Formula  Space group  Case  Functional  Remark  Result
Mo₂SeS₃  P2₁/m  temperature: 300  Boltzmann equation in r2SCAN+rVV10  -  mean lattice thermal conductivity in r2SCAN with dispersion forces at 300 K 40.62 W/(m K); lattice thermal conductivity in its worst direction at 300 K by the Boltzmann equation in r2SCAN 2.62 W/(m K); ratio of the best direction's lattice thermal conductivity to the worst's at 300 K by the Boltzmann equation in r2SCAN 25.93; mean width of the phonons, as a share of their frequency, at 300 K by the Boltzmann equation in r2SCAN 0.22 %; share of the lattice thermal conductivity that is tunnelling between modes at 300 K by the Boltzmann equation in r2SCAN 0.10 %
C₁₆H₁₀O₂S  P1̄  -  r2SCAN+rVV10  -  volume 10.2 Å³/atom
AgCuZr  I4mm  -  r2SCAN+SOC  -  density of states within about 0.2 eV of the Fermi level 0.510 states/eV per atom; mean Fermi velocity 2.741 10⁵ m/s
Ir₅Hf₃B₂  P4/mbm  electron transport  r2SCAN + SOC  The undoped crystal's own electrons and holes change the coefficient by 10 μV/K or more up to 10²¹ per cm³ at 300 K, up to 10²¹ at 600 K and up to 10²¹ at 900 K, and the second set's often at heavier doping and lower temperature too. Those values hang on the overlap, and on giving electrons and holes the same relaxation time. r2SCAN can close a real gap. HSE06 gives these bands no gap  highest power factor over relaxation time (300 K) 0.026 ×10¹⁰ W/(m K² s); highest power factor over relaxation time (600 K) 0.12 ×10¹⁰ W/(m K² s); highest power factor over relaxation time (900 K) 0.60 ×10¹⁰ W/(m K² s)
Ba₅OSe₄  I4  -  r2SCAN+rVV10  -  rms displacement along one axis at 298 K (Ba) 0.123 Å; rms displacement along one axis at 298 K (O) 0.193 Å; rms displacement along one axis at 298 K (Se) 0.110 Å
RuTcO4  P21  double counting: fixed, bands: r2scan, kelvin: 600  r2SCAN+DMFT at 600 K with a fixed double counting  -  magnetic ions' share of the states at the poorer edge of the gap by DMFT, taken as 0 if there is no gap or a wide band sets it 0.00 %
Ru₂SrGeP  I4mm  -  DFT (r2SCAN)  -  colour CIELAB (L*) 69; colour CIELAB (a*) 0.00; colour CIELAB (b*) -3; colour CIELAB (C*) 3
Al₂GaIn₂P₅  I4̄m2  -  SevenNet-l3i5 (machine-learned potential)  -  volume 23.0 Å³/atom